First-principles data

formula & symmetry & system & method & result \\
\hline
rhombohedral ordered Hg0.5Cd0.5Se & R3m & - & r2SCAN+rVV10 & hull distance 16 meV per atom; crystal binding energy relative to isolated atoms 2.34 eV per atom; density of states at the Fermi level 0.002 per eV per atom; γ_band 0.008 mJ/(mol K²); theoretical density 6.81 g/cm^3; formation energy with SOC -0.480 eV per atom \\
cubic Dy-Cr-Ga compound Dy4CrGa12 & Im-3m & - & r2SCAN & constant-volume heat capacity at 50 K 162 J/(mol K); constant-volume heat capacity at 100 K 313 J/(mol K); constant-volume heat capacity at 200 K 391 J/(mol K); constant-volume heat capacity at 298 K 408 J/(mol K); constant-volume heat capacity at 600 K 420 J/(mol K); constant-volume heat capacity at 1000 K 423 J/(mol K) \\
cubic Mg-Ti-Pd compound MgTiPd2 & Fm-3m & with the lattice vectors of MgHfPd2 & PBEsol+DMFT & electronic heat capacity coefficient 10.816 mJ/(mol K²) \\
tetragonal Hf3GeO8 & I-42m & - & a learned potential, quasi-harmonic to first order, at constant pressure, without any electrons' part, on a structure that the potential relaxed and DFT didn't & constant-pressure heat capacity at 300 K from a machine-learning potential 220 J/(mol K) \\